Task: estimate the HSE06 result for AgPdC₂ (space group R-3m, rhombohedral).
Answer: lowest Γ-point phonon frequency excluding acoustic modes (imaginary reported as negative) 65.13 cm⁻¹

Task: estimate the r2SCAN result for Pd5ZnIn2 (space group Pbam).
Answer: L* 83, CIE a* 1, CIELAB b* 8 and chroma C* 8

Task: estimate the r2SCAN result for NbNi6Te2 (space group I4mm).
Answer: electronic DOS at the Fermi energy 0.56 per eV per atom

Q: What does r2SCAN+rVV10 with HSE06 band edges give for 1L-MoTe₂ on a Cr (110) electrode (remark: this method failed a lab check: a barrier's change between two contacts, against spectra)?
A: The φBn is 0.718 eV and the φBp is 0.658 eV.